Compound & Symmetry & Case & Functional & Remark & Result \\
\hline
PdPtS2 & Pmmm & - & r²SCAN+SOC & The undoped crystal's own electrons and holes change the coefficient by 10 μV/K or more up to 10¹⁹ per cm³ at 300 K, up to 10²⁰ at 600 K and up to 10²⁰ at 900 K, and the second set's often at heavier doping and lower temperature too. Those values hang on the gap, and on giving electrons and holes the same relaxation time. r2SCAN usually makes a gap too narrow. HSE06 gives these bands a gap of 0.96 eV & Seebeck coefficient S (undoped, DOS scattering, 300 K) 12 μV/K; Seebeck coefficient S (undoped, DOS scattering, 600 K) -117 μV/K; Seebeck coefficient S (undoped, DOS scattering, 900 K) -135 μV/K \\
K2Na2GeO4 & C2/m & - & SevenNet-l3i5+D3(BJ) (machine-learned potential) & - & cell volume per atom 14.5 Å³ per atom \\
amorphous SiO2 & - & Pt on Si's site, mean over sites & hybrid DFT (HSE06) & this method failed its lab check; a learned potential made the glass; HSE06 spreads holes too much in silica & ε(0/+) − Ev 1.14 eV; Ec − ε(0/+) 6.36 eV; ε(-/0) − Ev 3.50 eV; Ec − ε(-/0) 3.99 eV; ε(2-/-) − Ev 5.22 eV; Ec − ε(2-/-) 2.28 eV \\
ScPdCu & I4mm & - & DFT (r2SCAN) & - & density of states at the Fermi energy 0.59 per eV per atom \\
Pd3Ni5 & Cmmm & - & DFT (PBEsol) & - & density 10.53 g cm⁻³; average nearest-neighbour interatomic distance 2.536 Å; a 7.178 Å; b-axis length 7.350 Å; lattice constant c 3.663 Å; average distance between Pd and its 12 nearest neighbours 2.582 Å \\
Sr3Ru4O12 & I4/mmm & - & hybrid DFT (HSE06) & - & theoretical band gap Eg 0.00 eV \\
DyBiBr6 & C2 & - & r²SCAN+rVV10 & - & valence-band hole effective mass at an angle of 4° to the reciprocal axis a* 1.3 m_0; mh* (4° from c) 2.4 m_0; effective hole mass parallel to b 2.9 m_0 \\
La2Pt6Sn & C2/m & - & DFT (r2SCAN) & - & tin 5s occupation number per atom 1.3; occupied Sn 5s band center relative to the Fermi level -8.70 eV; tin 5p occupation number per atom 2.6; occupied Sn 5p band center relative to the Fermi level -4.11 eV \\
Tl2PbCu(NO2)6 & Fmmm & - & r²SCAN+U & - & convex hull distance ΔE_hull 128 meV/atom; density 5.16 g cm⁻³; formation enthalpy with spin-orbit coupling -0.484 eV per atom \\
Mg2Co3Sn & P6_3/mmc & - & r²SCAN+SOC & - & local orbital moment on Co for spin quantisation along the c axis 0.094 μB; cobalt orbital moment m_orb for S ∥ a 0.069 μB \\
NdSF & P4/nmm & T = 300 K & DFT (r2SCAN) & - & frequency ω at which the normalized cumulative κL reaches 50% 67 1/cm; frequency ω at which the normalized cumulative κL reaches 90% 164 1/cm \\
Ba2TeSe3 & Immm & electrons & HSE06+SOC & - & max. power factor/τ (T = 300 K) 3.6 ×10¹⁰ W/(m K² s); max. power factor/τ (T = 900 K) 1.6 ×10¹⁰ W/(m K² s) \\
BiRhO3 & I4/m & - & DFT (r2SCAN) & - & total magnetic moment per atom 0.00 μ_B/atom \\
Rb2CdZnP2 & P-6m2 & - & r²SCAN+rVV10 & - & formation energy from the elements -0.47 eV per atom \\
ErRe2 & P6_3/mmc & - & DFT (r2SCAN) & - & Im ε_inter at ħω = 0.5 eV 68; Im ε_inter at ħω = 0.75 eV 67; Im ε_inter at ħω = 1 eV 48; Im ε_inter at ħω = 1.25 eV 47; Im ε_inter at ħω = 1.5 eV 41; Im ε_inter at ħω = 2 eV 28 \\
Cs2HgPb & Cmcm & - & DFT (r2SCAN) & - & density of states effective mass for electrons 0.93 m_0; effective density of states at the conduction band edge at 300 K 2.3e+19 cm^-3; energy distance from the lowest conduction band to the next 0.09 eV; hole eff. mass 1.2 m_0; hole density-of-states effective mass 1.4 m_0; effective valence band density of states (300 K) 4.3e+19 cm^-3 \\